MnCr2MoO8 (Cmmm) was studied in r2SCAN+U, where its net spin moment equals 0.75 Bohr magnetons per atom.
Ti2MnAl (P4/mmm) was studied in DFT-r2SCAN, where its Ti 3d orbital occupancy per atom equals 3.0, its occupied Ti 3d band centre relative to E_F equals -2.00 eV, its Mn 3d orbital occupancy per atom equals 6.0, its occupied Mn 3d band centre relative to E_F equals -1.75 eV, its Al 3p orbital occupancy per atom equals 2.6 and its occupied Al 3p band centre relative to E_F equals -3.02 eV.
AcMnOTe2 (C2/m, no. 12) was studied in DFT-HSE06, where its computed energy band gap equals 0.00 eV.
Sr3CaAl8 (R3m, no. 160) was studied in DFT-r2SCAN, where its ε_2^inter(3 eV) equals 11 and its ε_2^inter(5 eV) equals 4.7.
KNd2NbO6 (C2/m, no. 12) (evaluated at temperature T = 600 K) was studied in DFT-r2SCAN, where its cubic-to-harmonic force ratio in percent at classical thermal displacements equals 21, its 100 × τ_4ph⁻¹/τ_total⁻¹ for heat-carrying modes equals 8 and its Wigner coherence term as a percentage of total κ_L equals 26.
Zr4RhAg (Cmmm, no. 65) was studied in DFT-r2SCAN, where its zz component of the Rh electric-field-gradient tensor in its principal axis system equals -2.03 ×10²¹ V/m², its η_Q(Rh) equals 0.41, its zz component of the Ag electric-field-gradient tensor in its principal axis system equals -7.54 ×10²¹ V/m² and its η_Q(Ag) equals 0.12.
Cs2AuPO4 (C2/m, no. 12) was studied in HSE06, on the structure from r2SCAN, of the electrons alone, at long wavelengths, where its refractive index n (HSE06) equals 1.579 and its HSE06-calculated refractive-index anisotropy Δn equals 0.092.
Ca11(CN2)2N6 (P42/mnm, no. 136) was studied in DFT-r2SCAN, where its m*_DOS (electrons) equals 0.56 m_e, its effective conduction band density of states (300 K) equals 1.1e+19 cm⁻³, its energy distance from the lowest conduction band to the next equals 0.33 eV, its m_h* equals 2.1 m_e, its valence-band density-of-states effective mass equals 3.7 m_e and its effective DOS N_v (T = 300 K) equals 1.8e+20 cm⁻³.
Within vdW-DF-cx, Ta5Mo2 (R-3m, no. 166) is found to have an average volume per atom of 17.0 Å3/atom.
Within r2SCAN with spin–orbit coupling, p-type transport in Hf2ZrGeO8 (I-42m, no. 121) is found to have a thermopower at 900 K for a doping level of 1e+18 cm⁻³ of 858 μV K⁻¹, a thermopower at 900 K for a doping level of 1e+19 cm⁻³ of 660 μV K⁻¹, a thermopower at 900 K for a doping level of 1e+20 cm⁻³ of 462 μV K⁻¹ and a thermopower at 900 K for a doping level of 1e+21 cm⁻³ of 265 μV K⁻¹.
Ba2Mg4ZnGa3 (P-4m2, no. 115) was studied in DFT-r2SCAN, where its ε_2^inter(0.5 eV) equals 62, its ε_2^inter(0.75 eV) equals 39, its ε_2^inter(1 eV) equals 33, its ε_2^inter(1.25 eV) equals 20, its ε_2^inter(1.5 eV) equals 13 and its ε_2^inter(2 eV) equals 10.
Nb6MoCo5 (Immm, no. 71) was studied in DFT (LDA), where its net spin moment equals 0.47 Bohr magnetons per atom.
The (210) surface of cubic perovskite lanthanum chromite (a half-occupied layer of LaO termination above CrO2) was studied in r2SCAN+U, where its Cr magnetic moment (topmost sites, within atomic spheres) equals 2.23 μ_B.
Within PBEsol+SOC, HoSH (P-6m2) (on the lattice of HoSeH) is found to have an electronic density of states near the Fermi level (within about 0.2 eV) of 1.315 states/eV per atom, a largest local magnetic moment (spin contribution) of 3.670 μ_B and a largest absolute orbital contribution to an atom's magnetic moment of 4.069 μ_B.
MgFeIrO6 (P-31c, no. 163) was studied in r2SCAN+U, where its nearest-neighbour bond length d(Ir–O) equals 1.90 angstrom, its nearest-neighbour bond length d(Fe–O) equals 2.02 angstrom and its nearest-neighbour bond length d(Mg–O) equals 2.03 angstrom.
Within DFT-r2SCAN, Mg4Ga2Sn3 (P-1, no. 2) is found to have a spectral width of the hyperbolic regime of 0.00 eV and an average imaginary part of the interband relative permittivity (800–2500 nm) of 42.
Within DFT-r2SCAN, Sr6ScAl(BO3)6 (R-3) is found to have a largest ω_LO among the polar modes of 1359 cm⁻¹.
Within DFT-r2SCAN, VSbS2 (C2/c, no. 15) is found to have a formation energy per atom of -0.76 eV atom⁻¹.
In2GeO (R-3m, no. 166) was studied in MACE-MPA-0 (machine-learned potential), where its lowest ω_opt(Γ) (< 0 if imaginary) equals 18.63 cm⁻¹.
Within DFT-PBEsol, SiGe (P21, no. 4) is found to have an average volume per atom of 19.0 Å3/atom.
Within DFT-r2SCAN, Mn2IrGa (P4/mmm, no. 123) is found to have an electronic density of states at the Fermi level N(E_F) of 0.50 per eV per atom.
SrIrF6 (R-3, no. 148) was studied in DFT-r2SCAN, where its nearest-neighbour bond length d(Ir–F) equals 1.94 angstrom and its nearest-neighbour bond length d(Sr–F) equals 2.44 angstrom.
Within r2SCAN+rVV10, Cd2PCl (Pna21, no. 33) is found to have an average volume per atom of 27.2 Å3/atom.
Within r2SCAN+rVV10, PtN2Se2 (C2/m, no. 12) is found to have an elastic stiffness C46 of 1.2 GPa.
Within HSE06 with spin–orbit coupling, HfZr2Pd4As4 (Pm) is found to have an undoped Seebeck coefficient along the best-conducting direction at room temperature of -4 μV K⁻¹, an undoped Seebeck coefficient along the best-conducting direction at 600 K of 0 μV K⁻¹, an undoped Seebeck coefficient along the best-conducting direction at 900 K of 10 μV K⁻¹, an intrinsic S at room temperature along the principal axis with the second-largest σ of -2 μV K⁻¹, an intrinsic S at T = 600 K along the principal axis with the second-largest σ of -2 μV K⁻¹ and an intrinsic S at T = 900 K along the principal axis with the second-largest σ of -5 μV K⁻¹.
Experimentally, EuO (Fm-3m) has a bulk modulus of 97 GPa (halite, isothermal). rock-salt europium monoxide was studied in revPBE, where its bulk modulus K equals 88 GPa.
Within r2SCAN+rVV10 shifted to the HSE06 gap, Rb2K2P3 (Cmcm, no. 63) is found to have a computed absorption threshold measured from the band-gap energy of 0.23 eV, a photon energy hν at the 10 per micron onset of direct absorption of 0.98 eV and a photovoltaic efficiency limit of a 0.5 μm film from direct optical transitions of 18.5 %.
Within DFT-HSE06, a (110) film of CaScAu4 (about 10 Å thick, with Ag for the outermost Au) is found to have a computed energy band gap of 0.00 eV.
Within DFT-r2SCAN, AgC4PN4F2 (Pbcm, no. 57) is found to have an effective mass of electrons of 11.00 m_e.
Y3Mg3C (Fd-3m, no. 227) was studied in DFT-r2SCAN, where its Re ε_r at 633 nm wavelength equals -6.8 and its imaginary part of the dielectric function at 633 nm equals 16.
Within r2SCAN+rVV10 with HSE06 band edges, Fm-3m BaTe(100) on R32 Ga7Te10(01-12) is found to have a VBO (BaTe − Ga7Te10) of -0.358 eV and a CBO (BaTe − Ga7Te10) of 0.198 eV.
Na2U(PO4)2 (P-3) was studied in r2SCAN+U, where its net spin moment equals 0.15 Bohr magnetons per atom.